Within PBE+U, monoclinic BaFeCrF₇ (barium iron chromium fluoride) (C2/c, #15) is found to have a magnetic moment of 0.00 μB/formula unit.

Within r2SCAN, orthorhombic intermetallic CsAuGa (Cmce, #64) is found to have a magnetic moment of 0.00 μB/formula unit.

Within HSE06, orthorhombic Na₂Ca₃AgAs₃ (sodium calcium silver arsenide) (Amm2, #38) is found to have a magnetic moment of 0.00 μB/formula unit.

Within PBEsol, orthorhombic CrCoF₂Cl₂ (Cmmm, #65) (remark: another spin order may be lower) is found to have a magnetic moment of 1.00 μB/formula unit.

Ca2C12HF (P-6m2) was studied in r2SCAN, where its magnetic moment equals 0.00 μB/formula unit.

trigonal Co₂PdSi₂ (cobalt palladium silicide) (P3m1, #156) was studied in r2SCAN (remark: another spin order may be lower), where its magnetic moment equals 1.39 μB/formula unit.

Within PBEsol, monoclinic Nb₃VO₈ (niobium vanadium oxide) (P2/m, #10) (remark: another spin order may be lower) is found to have a magnetic moment of 2.46 μB/formula unit.

Within r²SCAN+rVV10, monoclinic SrSbBr (P2₁/m, #11) is found to have a magnetic moment of 0.00 μB/formula unit.

Within r2SCAN, Mg2Pd13 (P-1) is found to have a magnetic moment of 2.16 μB/formula unit.

Within r²SCANh, monoclinic PbHgS (lead mercury sulfide) (P2₁/m, #11) is found to have a magnetic moment of 0.00 μB/formula unit.

Within r²SCANh, trigonal AgCoRhF₆ (silver cobalt rhodium fluoride) (P312, #149) is found to have a magnetic moment of 3.00 μB/formula unit.

Within r2SCAN, rhombohedral Li₄Sn₂Si₃O₁₂ (R3̄c, #167) is found to have a magnetic moment of 0.00 μB/formula unit.

Within PBE, monoclinic sodium tetrahydroaluminate (C2/m, #12) is found to have a magnetic moment of 0.00 μB/formula unit.

Within r2SCAN, monoclinic Zn₃TiO₅ (zinc titanium oxide) (Pc, #7) is found to have a magnetic moment of 0.00 μB/formula unit.

Within HSE06, Ba5(PO4)3Cl (P63/m) is found to have a magnetic moment of 0.00 μB/formula unit.

cubic intermetallic Hf₄NiRh (F4̄3m, #216) was studied in r2SCAN, where its magnetic moment equals 0.00 μB/formula unit.

Within r2SCAN, orthorhombic intermetallic CePtIn₂ (Cmcm, #63) (remark: other calculations of this phase find no net moment) is found to have a magnetic moment of 0.93 μB/formula unit.

orthorhombic Cu₂Sc₂O₅ (copper scandium oxide) (Pna2₁, #33) was studied in PBEsol, where its magnetic moment equals 0.00 μB/formula unit.

monoclinic CsNpBS₄ (P2₁/m, #11) was studied in r2SCAN, where its magnetic moment equals 3.00 μB/formula unit.

orthorhombic intermetallic EuPdTl₂ (Cmcm, #63) was studied in r2SCAN, where its magnetic moment equals 7.09 μB/formula unit.

triclinic Sr₃AlWN₅ (strontium aluminum tungsten nitride) (P1, #1) was studied in r2SCAN, where its magnetic moment equals 0.00 μB/formula unit.

rhombohedral cobalt monoaluminide (R3̄m, #166) was studied in LDA (VWN) (remark: another spin order may be lower), where its magnetic moment equals 1.23 μB/formula unit.

Within r2SCAN, AgCuBr2 (P-4m2) is found to have a magnetic moment of 0.00 μB/formula unit.

orthorhombic intermetallic Ca₈Al₂Bi (Immm, #71) was studied in r2SCAN, where its magnetic moment equals 1.63 μB/formula unit.

Sr3Y2Sb4 (Pmc21) was studied in r2SCAN, where its magnetic moment equals 0.00 μB/formula unit.

Within PBEsol, orthorhombic BaAg₂MnSe₄ (barium silver manganese selenide) (I222, #23) (remark: another spin order may be lower) is found to have a magnetic moment of 3.18 μB/formula unit.

trigonal Mg₈Ti₄C₂O₉N (P3̄m1, #164) was studied in r2SCAN, where its magnetic moment equals 0.00 μB/formula unit.

tetragonal Sc(SO₄)Br (P4/nmm, #129) was studied in r²SCAN+rVV10, where its magnetic moment equals 0.00 μB/formula unit.

Within WC, cubic intermetallic MnAu₂Zn (Fm3̄m, #225) is found to have a magnetic moment of 4.01 μB/formula unit.

rhombohedral Na₃RhTe₆ (sodium rhodium telluride) (R3̄c, #167) was studied in r²SCAN+rVV10, where its magnetic moment equals 0.00 μB/formula unit.

Within r²SCAN+rVV10, monoclinic BaCd₂I₆ (barium cadmium iodide) (P2/c, #13) is found to have a magnetic moment of 0.00 μB/formula unit.

K7PbPdTa7O24 (R3m) was studied in r²SCANh, where its magnetic moment equals 0.00 μB/formula unit.